According to r2SCAN meta-GGA, InAl2N3 (Cc) (at 600 K) has a median MFP of heat-carrying phonons of 160 nm, a median v_g of heat-carrying phonons of 4.4 km/s and a median relaxation time τ of the heat carriers of 36 ps. At the r2SCAN meta-GGA level, monoclinic Ca2MnN3 (C2/c) (300 K) shows a median MFP of heat-carrying phonons of 6.0 nm, a median v_g of heat-carrying phonons of 3.0 km/s and a median relaxation time τ of the heat carriers of 1.9 ps. At the r²SCAN+U level, trigonal Ba2NiFe10Sn2O22 (P-3m1) (600 K) shows a median MFP of heat-carrying phonons of 21 nm, a median v_g of heat-carrying phonons of 2.9 km/s and a median relaxation time τ of the heat carriers of 5.4 ps. At the r2SCAN meta-GGA level, cubic Ba2CuTaO6 (Fm-3m) (300 K) shows a median MFP of heat-carrying phonons of 35 nm, a median v_g of heat-carrying phonons of 2.9 km/s and a median relaxation time τ of the heat carriers of 11 ps. At the r²SCAN+U level, orthorhombic MgNiPdO4 (Imma) (600 K) shows a median MFP of heat-carrying phonons of 83 nm, a median v_g of heat-carrying phonons of 3.6 km/s and a median relaxation time τ of the heat carriers of 19 ps. According to r²SCAN+rVV10, CsLuCdTe3 (Cmcm) (at 300 K) has a median MFP of heat-carrying phonons of 16 nm, a median v_g of heat-carrying phonons of 1.3 km/s and a median relaxation time τ of the heat carriers of 12 ps. At the r²SCAN+U level, monoclinic Ni2P5O15 (P2/c) (300 K) shows a median MFP of heat-carrying phonons of 8.2 nm, a median v_g of heat-carrying phonons of 2.6 km/s and a median relaxation time τ of the heat carriers of 3.1 ps. At the r2SCAN meta-GGA level, hexagonal La3LuBeS7 (P6_3) (600 K) shows a median MFP of heat-carrying phonons of 24 nm, a median v_g of heat-carrying phonons of 2.3 km/s and a median relaxation time τ of the heat carriers of 7.4 ps.